Simulation summary

strontium dihydroxide [Pnma]
functional: DFT (r2SCAN)
hole effective mass along the b axis: 2.6 m_0
hole effective mass along the c axis: 3.1 m_0

LaAs3O9 [C2221]
functional: DFT (r2SCAN)
hole effective mass along the b axis: 1.7 m_0
mh* along a: 2.9 m_0

AuRbCsF₆ [Cm]
functional: DFT (r2SCAN)
hole effective mass along the b axis: 42 m_0

NpLi₂Cs₂Te₄ [C2/m]
functional: r2SCAN+rVV10
hole effective mass at 9° from the a axis: 1.1 m_0
hole effective mass along the b axis: 2.1 m_0
hole effective mass at 9° from the normal to the ab plane: 4.5 m_0

rhodium(V) fluoride [C2/c]
functional: r2SCAN+rVV10
effective mass of holes at 6° to the c-axis: 4.8 m_0
hole effective mass along the b axis: 12 m_0
effective hole mass along a direction tilted 6° from the normal to the b–c plane: 24 m_0

C₈H₄B₂S₆ [P2₁/c]
functional: r2SCAN+rVV10
hole effective mass along the b axis: 1.4 m_0
hole effective mass along the c axis: 6.9 m_0
mh* along a: 46 m_0

TcK₂I₂Br₄ [C2/m]
functional: r2SCAN+rVV10
effective hole mass along a direction tilted 4° from the normal to the b–c plane: 3.6 m_0
effective mass of holes at 4° to the c-axis: 5.0 m_0
hole effective mass along the b axis: 7.3 m_0

stannous sulfide [R3m]
functional: r2SCAN+rVV10
basal-plane hole effective mass: 0.17 m_0
hole effective mass along the c axis: 0.15 m_0
expt.: SnS (orthorhombic, Pnma): hole mass = 0.2 m_e (single crystal, in the basal plane, infrared free-carrier reflection), hole mass = 0.95 m_e (density-of-states)

indium manganite [P1̄]
functional: r2SCAN+U
mh* (21° from b*): 1.6 m_0
hole mass along an axis tilted 17° from [111̄]: 4.4 m_0
hole mass along an axis tilted 10° from [101]: 7.0 m_0

PdNiNa₂F₈ [Cmmm]
functional: r2SCAN+U
mh* along a: 5.2 m_0
hole effective mass along the c axis: 31 m_0
hole effective mass along the b axis: 39 m_0

Li₂H₂Te [Immm]
functional: DFT (r2SCAN)
mh* along a: 0.57 m_0
hole effective mass along the c axis: 0.98 m_0
hole effective mass along the b axis: 4.5 m_0

AmLiCl₄ [I4₁/a]
functional: DFT (r2SCAN)
basal-plane hole effective mass: 4.9 m_0
hole effective mass along the c axis: 35 m_0